Computed values

crystal & space group & theory & result \\
\hline
SrCoGe3 & I4mm & r2SCAN & strontium 4d density of states at the Fermi energy per eV per strontium atom 0.19; cobalt 3d density of states at the Fermi energy per eV per cobalt atom 0.81; germanium 4s density of states at the Fermi energy per eV per germanium atom 0.042; germanium 4p density of states at the Fermi energy per eV per germanium atom 0.23 \\
TiFe$_4$P$_2$ & P4$_2$/mnm & r2SCAN & titanium 3d density of states at the Fermi energy per eV per titanium atom 0.86; iron 3d density of states at the Fermi energy per eV per iron atom 0.75; phosphorus 3p density of states at the Fermi energy per eV per phosphorus atom 0.16 \\
Th$_6$C$_3$N$_2$H & C2/m & r2SCAN & thorium 6d density of states at the Fermi energy per eV per thorium atom 0.51; thorium 5f density of states at the Fermi energy per eV per thorium atom 0.22; carbon 2p density of states at the Fermi energy per eV per carbon atom 0.088; nitrogen 2p density of states at the Fermi energy per eV per nitrogen atom 0.081; hydrogen 1s density of states at the Fermi energy per eV per hydrogen atom 0.004 \\
YHfPd$_6$ & P4/mmm & r2SCAN & yttrium 4d density of states at the Fermi energy per eV per yttrium atom 0.26; hafnium 5d density of states at the Fermi energy per eV per hafnium atom 0.34; palladium 4d density of states at the Fermi energy per eV per palladium atom 0.041 \\